Simulation summary

CaSiN<sub>2</sub> (calcium silicon nitride) (space group #122) by r2SCAN+U, at the ground state's structure → estimated 5d level depth (E<sub>C</sub> − E_5d) of divalent europium 1.22 eV
KBF<sub>4</sub> (potassium tetrafluoroborate) (space group #11) by r2SCAN+U, at the ground state's structure → estimated 5d level depth (E<sub>C</sub> − E_5d) of divalent europium 1.32 eV